DFT results

According to DFT-PBEsol, Sn7Ge3Pb2 (space group P3m1) has a unit cell volume (12 atoms) of 393.0 Å³ and a volume per atom of 32.75 Å³.
At the DFT-r2SCAN level, Ag2Zn2ThSiO4(AsO4)2 (space group C2/c) shows a unit cell volume (Z = 4) of 1042 Å³.
At the DFT-r2SCAN level, ScIrS3 (space group R-3) shows a unit cell volume (hexagonal axes, Z = 6) of 557.1 Å³ and a volume per atom of 18.57 Å³.
At the DFT-PBE level, WMo (space group Cmmm) shows a unit cell volume of 191.7 Å³ and a number of formula units Z of 6.